[DFT-r2SCAN] BaSrCuSi in Amm2: volume of the unit cell = 242.5 Å³, number of formula units Z = 2
[r2SCAN+rVV10] AgSbCl6 in R-3: unit cell volume (hexagonal axes, Z = 3) = 595.4 Å³, volume per atom = 24.81 Å³
[DFT-PBEsol] Y3MnAl3Ge2 in P-62m: unit cell volume (Z = 1) = 171.4 Å³
[DFT (LDA)] GaBP2 in P3m1: unit cell volume (Z = 1) = 61.19 Å³, volume per atom = 15.30 Å³
[DFT-PBEsol] hcp Au: unit cell volume (2 atoms) = 34.01 Å³
[MACE-MPA-0+D3(BJ) (machine-learned potential)] ordered Ga0.5Al0.5P in Pmn2_1: unit cell volume = 161.8 Å³, number of atoms in the cell = 8
[LAK] NbMn in Pm-3m: cell volume = 30.11 Å³, number of atoms in the cell = 2
[DFT-PBEsol] MoW7 in P4/mmm: unit-cell volume = 125.4 Å³, number of formula units Z = 1, volume per atom = 15.68 Å³